| Compound | Symmetry | Theory | Result |
|---|---|---|---|
| MnNbO3 | P-1 | r2SCAN+U | elastic modulus c$_{24}$ -17.5 GPa; elastic modulus c$_{25}$ -6.5 GPa; elastic modulus c$_{26}$ 3.4 GPa; elastic modulus c$_{34}$ -12.0 GPa; elastic modulus c$_{35}$ -14.5 GPa; elastic modulus c$_{36}$ -2.0 GPa |
| monoclinic Ag$_{2}$CrO$_{5}$ | #15 | DFT-r2SCAN | elastic modulus c$_{11}$ 108 GPa; elastic modulus c$_{12}$ 40.4 GPa; elastic modulus c$_{13}$ 70.3 GPa; elastic modulus c$_{22}$ 75.9 GPa; elastic modulus c$_{23}$ 45.1 GPa; elastic modulus c$_{33}$ 122 GPa |